| Compound | Space group | System | Method | Remark | Result |
|---|---|---|---|---|---|
| ZnCu₆O₈ | Fm3̄m | - | r²SCAN | - | states at the Fermi level 0.20 per eV per atom |
| SrRhNiBiSb | P4/nmm | - | vdW-DF-C09 | - | density of states within about 0.2 eV of the Fermi level 0.727 states/eV per atom |
| Bi2Cu2InO4Te2 | I4/mmm | - | r²SCAN+rVV10 | - | electrons per atom (filled shells, Bi 6s) 1.7; band centre from the Fermi level (filled shells, Bi 6s) -10.18 eV; electrons per atom (filled shells, Bi 6p) 1.5; band centre from the Fermi level (filled shells, Bi 6p) -5.09 eV; electrons per atom (filled shells, Cu 3d) 9.8; band centre from the Fermi level (filled shells, Cu 3d) -2.92 eV |
| Mg3MnTe4 | Pmn21 | - | r²SCAN+rVV10 shifted to the HSE06 gap | - | refractive index at long wavelengths 2.29; electronic permittivity 5.23; refractive index at 589 nm 2.42; birefringence at long wavelengths 0.018; birefringence at 589 nm 0.023; Abbe number 13 |
| BiGaNi₂Hf₂ | I4̄2d | hole-type charge carriers | r²SCAN + spin-orbit coupling | The undoped crystal's own electrons and holes change the coefficient by 10 μV/K or more up to 10¹⁹ per cm³ at 600 K and up to 10²⁰ at 900 K, and the second set's often at heavier doping and lower temperature too. Those values, of which some even have their sign reversed, hang on the gap, and on giving electrons and holes the same relaxation time. HSE06 gives these bands a gap of 0.42 eV | highest power factor over relaxation time (300 K) 17 ×10¹⁰ W/(m K² s); highest power factor over relaxation time (600 K) 39 ×10¹⁰ W/(m K² s); highest power factor over relaxation time (900 K) 53 ×10¹⁰ W/(m K² s) |
| C₁₉H₁₅O₂P | P1̄ | - | r²SCAN+rVV10 | - | formation energy -0.09 eV/atom |
| barium uranate | Pbcm | (001) surface plane, top layer O, then UO and, on the other side, top layer BaO, then O | r²SCAN | - | mean surface energy 0.90 J/m²; filled surface states above valence top 0.15 eV; mean tensile surface stress averaged over directions -0.3 N/m |
| amorphous Nb51Zn26Ti23 oxide | - | - | r²SCAN+rVV10 | a learned potential made the glass | density 4.598 g/cm³; Young's modulus 88.774 GPa; mean coordination of the cations 5.333; mean bond length 1.964 Å; formation energy -2.734 eV/atom |